Calculated properties

tetragonal Nb4BaO6 (No. 123) was studied in r2SCAN, where its real part of the dielectric constant at a wavelength of 633 nm equals 7.1 and its dielectric loss factor ε″ at 633 nm wavelength equals 14.
monoclinic Sn2Cs2Se5 (No. 15) was studied in r2SCAN, where its electronic part of the relative permittivity at the r²SCAN level equals 6.18.
Within r²SCAN with HSE06 band edges, the H_i defect in orthorhombic HfBa3F10 (No. 63) (at the chemical potential limit most favorable to the defect) is found to have a formation energy (E_F = E_g/2) of 0.77 eV.
orthorhombic ErSi (No. 63) was studied in BEEF-vdW, with its ensemble's spread, where its ΔE_f equals -0.80 eV atom⁻¹.
Within PET-MAD-S 1.6 (machine-learned potential), orthorhombic Au2GeSe3 (No. 44) is found to have a ΔE_f of -0.04 eV atom⁻¹.
hexagonal Al3Lu2C3N (No. 194) (temperature: 900, bands: hse06, carriers: electrons, doping: 19) was studied in r²SCAN's bands fitted to HSE06's (with spin-orbit coupling), where its E_g of the adopted band structure in HSE06 with spin-orbit interaction equals 0.68 eV.
Within r2SCAN, tetragonal Pt5MgAs (No. 123) is found to have a resistivity ρ_a at T = 300 K of 15 μΩ-cm and a c-axis resistivity at 300 K of 16 μΩ-cm.
Within r²SCAN+rVV10, the Ir(111)–HfO2(101) (tetragonal zirconia structure) interface (remark: this method failed a lab check: a work of adhesion's change between two substrates) is found to have an interface separation energy of 1.45 J/m², a work of adhesion (limited to the metal's work of cohesion) of 1.45 J/m² and a θ_c of 120 deg.